{"compound": "AlSb", "space_group": "F-43m", "system": "at 600 K", "method": "r²SCAN+rVV10", "ω at 50% κph accumulation [1/cm]": 55, "ω at 90% κph accumulation [1/cm]": 98}
{"compound": "Ga6S2Se2Te5", "space_group": "C2/m", "method": "r²SCAN+D3(BJ)", "mean atomic volume [Å^3/atom]": 26.0}
{"compound": "La2ZnPdO6", "space_group": "P21/c", "method": "r²SCAN", "mean atomic volume [Å^3/atom]": 12.5}
{"compound": "CrBi₁₄O₂₄", "space_group": "P1", "method": "r²SCAN", "main component Vzz of the EFG tensor at Cr [×10²¹ V/m²]": 0.98, "EFG asymmetry (Cr)": 0.67, "unsigned quadrupole coupling constant (QCC) of Cr [MHz]": 3.54, "maximum chromium nuclear quadrupole resonance (NQR) frequency [MHz]": 1.90}
{"compound": "Ca2CuF6", "space_group": "P42/mnm", "method": "r²SCAN shifted to the HSE06 gap", "RI (long-wavelength limit)": 1.42, "ε_inf": 2.02, "real refractive index (589 nm)": 1.43, "static electronic birefringence": 0.008, "589 nm birefringence": 0.008, "Abbe number (νd)": 100}
{"compound": "amorphous Ta₀.₉Be₀.₁O₁.₄₃N₀.₆₁/4H-SiC gate stack", "method": "r²SCAN with hybrid band edges", "remark": "a learned potential made the glass", "barrier height for holes going from 4H-SiC to Ta₀.₉Be₀.₁O₁.₄₃N₀.₆₁ [eV]": 1.00}
{"compound": "TiSi₂O₆", "space_group": "C2/c", "system": "missing titanium atom", "method": "r²SCAN with HSE06 band edges", "remark": "further charges may be stable", "unpaired electron count at charge +1": 1, "unpaired electron count at charge -1": 1, "unpaired electron count at charge -2": 0.00, "unpaired electron count at charge -4": 0.00}
{"compound": "Zr2PdPtGa2", "space_group": "P-6m2", "method": "r²SCAN", "D(EF) with spin-orbit interaction [per eV per atom]": 0.40}